Simulation summary

Ba2PtRhN2 (space group Pmmm) | r2SCAN meta-GGA (remark: metallic, and in good metals electrons carry most of the heat) | B/G 2.32 | speed of sound (longitudinal) 4.45 km/s | shear wave velocity 2.33 km/s | mean sound velocity vm 2.60 km/s | TD 282 K | κL,min 0.67 W/(m K)
V/BAs(110) | r²SCAN with HSE06 band edges (remark: this method failed a lab check: a barrier's change between two contacts on one III–V crystal; this method failed a lab check: a barrier's change between two nitrides or other such compounds on Si or Ge) | n-type Schottky barrier 1.08 eV | p-type Schottky barrier 0.68 eV
rhombohedral Eu2SnBr6 (space group No. 166), recoil-free γ-ray resonance absorption by europium-151 | r²SCAN+rVV10 | chemical isomer shift of europium with respect to EuF3 -13.4 mm/s | signed quadrupole coupling constant (QCC) of Eu 5.50 mm/s | principal EFG component Vzz at the Eu site 4.37 ×10²¹ V/m² | EFG asymmetry parameter η at the Eu site 0.00
tetragonal VNb2Mn3 (space group No. 123), constrained to the TaNb2Mn3 lattice | DFT-LDA | density of states N(E) averaged over approximately EF ± 0.2 eV 0.439 states/eV per atom
trigonal BaInGe (space group No. 156) | r2SCAN meta-GGA | Ba 5d PDOS at EF (states/eV/Ba atom) 0.55 | In 5s PDOS at EF (states/eV/In atom) 0.043 | In 5p PDOS at EF (states/eV/In atom) 0.29 | Ge 4s PDOS at EF (states/eV/Ge atom) 0.019 | Ge 4p PDOS at EF (states/eV/Ge atom) 0.26
hexagonal BaPt5(21-30) surface (space group No. 191) | r2SCAN meta-GGA | specific surface energy 1.5 J/m^2
tetragonal ScAu4Zn3 (space group No. 123) | GGA-PBEsol | minimum optical phonon frequency ω_min at the Γ point (imaginary modes negative) 30.09 cm⁻¹
rhombohedral ordered PbTe0.5Se0.5(21-34) surface (space group No. 166) | r²SCAN+rVV10 | specific surface energy 0.4 J/m^2
sulvanite-type copper vanadium selenide, for T = 600 K | r2SCAN meta-GGA | κph 3.1 W/(m K) | isotopically pure lattice thermal conductivity 3.2 W/(m K) | lattice thermal conductivity of a polycrystal with 100 nm grains 2.0 W/(m K) | phonon thermal diffusivity 1.7 mm²/s | volumetric heat capacity at constant volume 1.87 MJ/(m³ K) | heat-capacity-weighted anharmonic linewidth-to-frequency ratio in percent 3.7
triclinic silver dimolybdate | HSE06+D3 (remark: of the electrons alone, at long wavelengths) | index of refraction 2.14 | birefringence 0.169
β-magnesium chloride (space group No. 164) | r²SCAN+rVV10 and r²SCAN | Fröhlich coupling constant α for electrons 1.74 | binding energy of the electron polaron 81 meV | conduction-band polaron mass 0.53 m₀ | hole–LO-phonon Fröhlich coupling αh 4.58 | E_bind of the hole polaron 223 meV | average LO phonon energy 45 meV
hexagonal Ba3MgH8 (space group No. 186) | r²SCAN shifted to the HSE06 gap | long-wavelength refractive index 2.05 | electronic part of the relative permittivity (εel) 4.19 | refractive index at a wavelength of 589 nm 2.13 | long-wavelength Δn 0.027 | birefringence at 589 nm 0.034 | Abbe coefficient 17
Sn3SeS2 (space group C2/m) | HISS | average volume per atom 25 A^3/atom
monoclinic Li2Pb3PaS6 (space group No. 12) | r²SCAN shifted to the HSE06 gap | refractive index along the a axis at 589 nm 2.66 | refractive index for 589 nm light polarised parallel to the b-axis 2.67 | RI (λ = 589 nm, ⊥ ab plane) 2.83
rhombohedral mercury(II) orthoborate (Hg3(BO3)2) (space group No. 167) | r²SCAN+rVV10 | calculated lowest direct energy gap with spin–orbit effects 2.99 eV
A15 trivanadium silicide, uniaxial strain ∥ [111]: -0.8% | MACE-MPA-0 (machine-learned potential) | elastic strain energy 0.497 meV per atom | σ (uniaxial, tension positive) -1.581 GPa
cubic Zn13Al16 (space group No. 217) | r2SCAN meta-GGA | Zn–Al nearest-neighbor distance 2.62 angstrom
monoclinic antimony telluroiodide (SbTeI) (space group No. 12), after r2SCAN+rVV10 structural relaxation | DD-r²SCANH with spin-orbit coupling | calculated bandgap energy 1.1 eV [experiment: SbTeI (phase not stated): optical gap 1.28 eV (in the basal plane, light polarised E perpendicular to c)]
monoclinic Sr2Fe2Ge2N (space group No. 12) | r2SCAN meta-GGA | Sr 4d PDOS at EF (states/eV/Sr atom) 0.13 | Fe 3d PDOS at EF (states/eV/Fe atom) 0.40 | Ge 4s PDOS at EF (states/eV/Ge atom) 0.013 | Ge 4p PDOS at EF (states/eV/Ge atom) 0.28 | N 2p PDOS at EF (states/eV/N atom) 0.099
Y2Co2Cu (space group Immm) | r2SCAN meta-GGA | Y 4d PDOS per atom integrated over occupied states 2.2 | EF-referenced center of mass of the occupied Y 4d partial DOS -2.13 eV | Co 3d PDOS per atom integrated over occupied states 7.8 | EF-referenced center of mass of the occupied Co 3d partial DOS -2.05 eV | Cu 3d PDOS per atom integrated over occupied states 9.7 | EF-referenced center of mass of the occupied Cu 3d partial DOS -3.32 eV
orthorhombic Sr2MgAsP (space group No. 36) | r²SCAN+rVV10 | band-gap shift per unit pressure -30.2 meV/GPa | calculated hydrostatic deformation potential of the gap (dE_g/dlnV) 1.35 eV | B 44.8 GPa
Nd0.238La0.762AlO3 (space group No. 221), disordered solid solution | r2SCAN meta-GGA | E_mix 0.2 meV per atom | ΔH_mix/[x(1 − x)] 0.006 eV per shared site | ρ_calc 6.62 g/cm3 | deviation from Vegard's law, (V − V_Vegard)/V_Vegard 0.1 %
triclinic C17H12FNO (space group No. 2) | r²SCAN+rVV10 | electron effective mass me* at 6° from a 2.7 m₀ | electron effective mass m* along a direction tilted 12° from the reciprocal axis b* 12 m₀ | electron effective mass at 6° from the normal to the ab plane 27 m₀
Ce3Ga (space group Pm-3m) | r2SCAN meta-GGA | Ce atomic magnetic moment μ(Ce) 1.12 μB | Ga atomic magnetic moment μ(Ga) -0.11 μB